P4/nmm LiOH(001) on P4/nmm SnO(001) was studied in r2SCAN+rVV10 with HSE06 band edges, where its valence band offset ΔEv (positive if lower in SnO) equals -1.83 eV and its conduction band offset ΔEc (positive if lower in SnO) equals 4.11 eV.
P42/n Ag4SiO4(111) on I-42d CaGeN2(100) was studied in r2SCAN+rVV10 with HSE06 band edges, where its valence band offset ΔEv (positive if lower in CaGeN₂) equals -0.86 eV and its conduction band offset ΔEc (positive if lower in CaGeN₂) equals -3.08 eV.
Within r2SCAN+rVV10 with HSE06 band edges, cubic SrCl₂(111) on top of hexagonal InN(11-20) is found to have a valence band offset ΔEv (positive if lower in InN) of -2.07 eV and a conduction band offset ΔEc (positive if lower in InN) of 3.89 eV.
F-43m InP(100) on I-42d CuAlTe2(001), fit 2 was studied in r2SCAN+rVV10 (remark: not checked against measurements), where its valence band offset ΔEv (positive if lower in CuAlTe₂) equals -0.97 eV and its conduction band offset ΔEc (positive if lower in CuAlTe₂) equals -1.48 eV.
Within r2SCAN+rVV10 with HSE06 band edges, cubic KCl(100) on top of tetragonal AuI(001), coincidence cell 2 is found to have a valence band offset ΔEv (positive if lower in AuI) of -2.12 eV and a conduction band offset ΔEc (positive if lower in AuI) of 2.37 eV.
Within r2SCAN+rVV10, F-43m SiGe(110) on P-4m2 InGaP2(100) [zincblende (110)] (remark: not checked against measurements) is found to have a valence band offset ΔEv (positive if lower in InGaP₂) of 0.54 eV and a conduction band offset ΔEc (positive if lower in InGaP₂) of -0.16 eV.
P-3m1 Li2CeN2(0001) on Pnma SrY2O4(100) was studied in r2SCAN+rVV10 with HSE06 band edges, where its valence band offset ΔEv (positive if lower in SrY₂O₄) equals 2.68 eV and its conduction band offset ΔEc (positive if lower in SrY₂O₄) equals 0.0565 eV.
orthorhombic Ag₂O₃(110) on top of cubic PbS(111) was studied in r2SCAN+rVV10 with HSE06 band edges, where its valence band offset ΔEv (positive if lower in PbS) equals -1.55 eV.